Computed values

Within r2SCAN meta-GGA, Nb12MnAl3 (Pmmm) is found to have an electronic density of states at the Fermi level N(E$_{F}$) of 0.98 per eV per atom. A random alloy of SnS1.481Te0.519 (P-3m1) was studied in r2SCAN+rVV10, where its ⟨d$_{NN}$(Sn–S)⟩ equals 2.60 Å and its ⟨d$_{NN}$(Sn–Te)⟩ equals 2.89 Å. Within r2SCAN meta-GGA, Co1 Fe12 Ge3 (Pm$\bar{3}$m, #221) is found to have an imaginary dielectric function ε$_{2}$(633 nm) of 21. Within r2SCAN meta-GGA, Ba2 Ca1 Cr1 N4 (Pmmn, #59) is found to have an effective hole mass parallel to b of 0.59 m_e, a hole eff. mass (c direction) of 3.6 m_e and an a-axis hole effective mass of 6.8 m_e. Within the study of adsorption in HSE06 (starting from r2SCAN's structures), a (10$\bar{1}$1)-oriented Pd3 Se2 surface (R32, #155) is found to have a HSE06 adsorption energy of C of 3.793 eV, an E$_{ads}$ of CH$_{3}$ (HSE06) of 1.16 eV and a HSE06 adsorption energy difference E$_{ads}$(C) − E$_{ads}$(CH$_{3}$) of 2.63 eV. Within r2SCAN+rVV10, P6$_{3}$/mmc Ti$_{3}$Al(0001)/P4/nmm PbBrF(001) (remark: this method failed a lab check: work of separation) is found to have a W$_{sep}$ of 1.42 J/m2. Within r2SCAN meta-GGA, As1 Ca2 Ge1 Pt6 (Pmmn, #59) is found to have an EFG V$_{zz}$ (Ca) of 0.59 ×10²¹ V/m², a Ca-site field-gradient asymmetry parameter of 0.69, a Ca NQCC (absolute value) of 0.585 MHz, a highest-frequency Ca NQR line of 0.119 MHz, an EFG V$_{zz}$ (Ge) of -7.57 ×10²¹ V/m² and a Ge-site field-gradient asymmetry parameter of 0.09. Within r2SCAN+rVV10, Ba3 Ga1 Sb3 (Pnma, #62) is found to have an E_above_hull of 0.0 meV per atom, a cohesive energy of 3.71 eV per atom, a D$_{calc}$ of 5.25 g/cm3 and an E$_{form}$ (SOC) of -1.125 eV per atom. Measurements on it find a density of 5.28 g/cm³ (orthorhombic, calculated from X-ray cell).